DFT results

Calculations on tetragonal Sr2SmCu2NbO8 in I4/mcm, No. 140 with DFT-r2SCAN (remark: has imaginary modes; without LO-TO splitting) yield a highest zone-center phonon frequency of 855 cm⁻¹.